Calculated properties

## ScSn2 (I4_1/amd, #141)
DFT (r2SCAN) results
cell volume (24 atoms): 570.2 Å³
volume per atom: 23.76 Å³

## Sn5GeSi5C (Cm, #8)
DFT (PBEsol) results
cell volume (24 atoms): 569.5 Å³

## Na3Cr2H9 (P-3m1, #164)
DFT (r2SCAN) results
cell volume: 146.3 Å³
number of formula units Z: 1

## NbSi2C3 (P3m1, #156)
DFT (LDA) results
cell volume (Z = 2): 136.9 Å³

## Cu13O7 (P2/c)
r2SCAN+U+rVV10 results
cell volume: 1006 Å³
number of formula units Z: 4

## NbPt3Se6Te2 (P3m1, #156)
rev-vdW-DF2 results
cell volume (12 atoms): 269.5 Å³
volume per atom: 22.46 Å³

## AgIn3 (Cmmm, #65)
SevenNet-l3i5 (machine-learned potential) results
remark: doubtful: it relaxed to a cell whose proportions differ from the given one's by over 8%
cell volume (Z = 2): 200.5 Å³
volume per atom: 25.06 Å³

## LiN3 (R-3m, #166)
SevenNet-l3i5 (machine-learned potential) results
cell volume (hexagonal axes): 138.7 Å³
number of formula units Z: 3

## NbCuNi6 (Cmmm, #65)
MS0 results
cell volume: 179.6 Å³
number of atoms in the cell: 16

## Sr3V2Re2O12 (P4mm, #99)
r2SCAN+U results
cell volume (19 atoms): 232.4 Å³

## K2AgIrCl6 (P-3m1, #164)
DFT (PBEsol) results
cell volume: 269.7 Å³
number of atoms in the cell: 10

## NbMo3 (Fm-3m)
WC results
cell volume: 253.6 Å³
number of atoms in the cell: 16